Simulation summary

Q: What does r2SCAN give for a (01-12) slab of PdRhO2 delafossite (terminated by O over PdRh)?
A: The E_surf is 1.23 J m⁻².

Task: estimate the r2SCAN result for the (011) surface of TiV2C2 (space group Immm) (ending in V over C).
Answer: E_surf 2.75 J m⁻²

Task: estimate the r2SCAN result for a (011) slab of Sc3Co4P4 (space group Immm).
Answer: E_surf 1.64 J m⁻²

Task: estimate the r2SCAN result for a (331) slab of Rb2LiSbCl6 (space group Fm-3m) (remark: perhaps lowered by a distortion).
Answer: E_surf 0.19 J m⁻²

Q: What does r2SCAN give for a (100) slab of 3C-silver?
A: The E_surf is 1.01 J m⁻².
Experimentally, Ag (Fm-3m) has a mean surface energy of 1.14 J/m² (crystal-vapour).

Q: What does r2SCAN give for a (10-11) slab of AuScW2N4 (space group R-3m)?
A: The E_surf is 2.02 J m⁻².

Task: estimate the r2SCAN result for a (001) slab of SrNdCrRuO6 (space group P21).
Answer: E_surf 1.43 J m⁻²

Task: estimate the r2SCAN result for a (1-10) slab of Mg2Zr7O16 (space group P-1).
Answer: E_surf 0.92 J m⁻²

Q: What does r2SCAN give for the (102) surface of Ba2SrO3 (space group Fddd) (ending in BaSrO2 over Ba2O2)?
A: The E_surf is 0.56 J m⁻².

Task: estimate the HSE06 result for a (11-20) slab of Y4PtZn2Al (space group R-3m) (12.4 Å film) (remark: doubtful: it includes the strain energy of another functional's geometry).
Answer: E_surf 1.12 J m⁻²

Task: estimate the r2SCAN result for a (001) slab of GdPd2Ge2 (space group I4/mmm) (terminated by half a layer of Gd over Ge).
Answer: E_surf 1.35 J m⁻²

Q: What does r2SCAN give for a (112) slab of Ca5Ni3 (space group I4/mcm) (no spin)?
A: The E_surf is 0.68 J m⁻².

Task: estimate the r2SCAN result for the (10-11) surface of Ta5Al3C (space group P63/mcm).
Answer: E_surf 2.67 J m⁻²

Task: estimate the r2SCAN+rVV10 result for a (100) slab of Ba2Zn3F10 (space group C2/m).
Answer: E_surf 0.76 J m⁻²

Q: What does r2SCAN give for the (311) surface of sulvanite Cu3NbSe4 (space group P-43m) (remark: may be polar)?
A: The E_surf is 0.61 J m⁻².

Q: What does r2SCAN+rVV10 give for the (311) surface of Ag2MgCl4 (space group Fd-3m) (remark: perhaps lowered by a distortion)?
A: The E_surf is 0.38 J m⁻².

Q: What does LDA give for a (013) slab of VPdAu (space group Imm2)?
A: The E_surf is 2.29 J m⁻².

Task: estimate the r2SCAN+U result for a (011) slab of Rb2VO(P2O7) (space group P212121) (terminated by O (out of 3 O) over 2 O (out of 3 O) and RbO).
Answer: E_surf 0.70 J m⁻²

Task: estimate the r2SCAN+rVV10 result for a (01-11) slab of PtAgBi2 (space group P-3m1).
Answer: E_surf 0.82 J m⁻²

Q: What does HSE12 give for the (100) surface of Cs2NbSeCl5 (space group I4mm) (14.6 Å film) (remark: doubtful: it includes the strain energy of another functional's geometry)?
A: The E_surf is 0.07 J m⁻².

Task: estimate the r2SCAN+U result for a (001) slab of Y2TiVO6 (space group P21/c) (terminated by half a layer of Y2O2 over 2 O, TiV, 2 O, Y2O2 and 2 O).
Answer: E_surf 2.20 J m⁻²

Task: estimate the r2SCAN+rVV10 result for a (21-2) slab of ordered MgGaSbTe0.5Se0.5 (space group Pm).
Answer: E_surf 0.58 J m⁻²

Q: What does r2SCAN give for a (001) slab of Ba3Cu2O6 (space group I4/mmm)?
A: The E_surf is 0.40 J m⁻².

Task: estimate the r2SCAN result for a (20-1) slab of Cu2TiS3 (space group C2/m) (terminated by S over S and Ti).
Answer: E_surf 0.20 J m⁻²